Q: What does r²SCAN give for AuCrS4 in P2/m?
A: The vib. entropy (50 K) is 13.8 J/(mol K), the vib. entropy (100 K) is 45.0 J/(mol K), the vib. entropy (200 K) is 109.2 J/(mol K), the vib. entropy (298 K) is 158.4 J/(mol K), the vib. entropy (600 K) is 256.2 J/(mol K) and the vib. entropy (1000 K) is 331.2 J/(mol K).

Q: What does r2SCAN+rVV10 give for Hg2USe2 in C2/m?
A: The energy above hull (E_hull) is 95 meV per atom, the atomization energy per atom is 3.39 eV atom⁻¹, the Fermi-level density of states is 0.41 per eV per atom, the bare linear specific-heat coefficient γ_b is 4.80 mJ/(mol K²), the density is 9.37 g cm⁻³ and the spin-orbit-corrected formation energy per atom is -0.797 eV atom⁻¹.